DFT results

Calculations on Ga5B3As8 (R3m) with r2SCAN meta-GGA yield a formation energy of -0.1 eV per atom.
With SevenNet-l3i5 (machine-learned potential), we obtain for B6P2AsSb3 (P3m1) a formation energy of 0.2 eV per atom.
Calculations on DyRhIn (P-62m) with r²SCAN+rVV10 yield a formation energy of -0.9 eV per atom.
With PBE0, we obtain for Ca2Hf3O8 (C2/m) a formation energy of -3.5 eV per atom.